orthorhombic magnesium silicon nitride (space group Pna21), substitutional carbon impurity at the nitrogen site (C_N), site 4a at 0.11 0.16 0.42, in the growth that favours it most by r2SCAN with HSE06 band edges -> defect formation energy ΔH_D,q (q = +1, E_F = E_V) 0.99 eV, defect formation energy ΔH_D,q (q = 0, E_F = E_V) 1.86 eV, defect formation energy ΔH_D,q (q = -1, E_F = E_V) 3.96 eV
La5Au3 (space group C2/m) by r²SCAN -> net spin magnetisation including spin-orbit coupling 0.43 μB per formula unit
Fm-3m Na2O(110) deposited on I-42d CuGaSe2(110) by r2SCAN+rVV10 -> separation work 1.36 J m-2, shortest interatomic distance across the interface 1.88 Å, interfacial dipole shift -3.15 eV
CaMgTl (space group Pnma) by r2SCAN+rVV10 -> compression modulus 39 GPa
P21/c MoO2(010) deposited on Fd-3m Ge(100) by r2SCAN+rVV10 -> shortest interatomic distance across the interface 1.86 Å, interfacial dipole shift 1.50 eV
SrPd2Si2 (space group I4/mmm), (100) surface, 10.7 Å film by PBEsol -> γ_surf 1.16 J m-2
corundum-type Mg4Ta2O9 (space group P-3c1), oxygen vacancy (V_O), site 6f at 0.29 0 0.25 by HSE06 (remark: further charges may be stable) -> emission bandwidth at room temperature for hole capture by a center of charge +1 0.73 eV
SrAgSF (space group P4/nmm), substitutional cadmium impurity at the silver site (Cd_Ag), in the growth that favours it most by r2SCAN with HSE06 band edges (remark: further charges may be stable; The perfect crystal gains by a distortion that a defect or a carrier set off in another calculation, so it is probably unstable at 0 K, and these numbers are for the undistorted form) -> defect formation energy ΔH_D,q (q = +1, E_F = E_V) -0.54 eV
C2H5NaO6P2Zn (space group P21/c), electron self-trapping by r2SCAN+rVV10 -> trapping energy 0.53 eV, depth of the level below the bottom of the conduction band 2.50 eV, structural distortion energy ΔE_dist 1.97 eV
PdPt9Sn2 (space group P4/mmm) by r²SCAN -> plasma energy ħω_p 3.74 eV, rms electron group velocity at E_F 2.92 ×10⁵ m/s, resistivity–mean free path product (ρλ) 11.5 ×10⁻¹⁶ Ω m², ħω_p,min 3.30 eV, max. plasma freq. 3.94 eV, best-axis ρλ 10.8 ×10⁻¹⁶ Ω m²
strontium subnitride (space group R-3m) by r²SCAN -> phonon energy ħω below which 50% of the resistivity ρ(77 K) arises 13 meV
SrCa2SbN (space group P4/mmm) by r2SCAN shifted to the HSE06 gap -> n_o(589 nm) 3.15, refractive index n in the crystallographic c direction at λ = 589 nm 3.20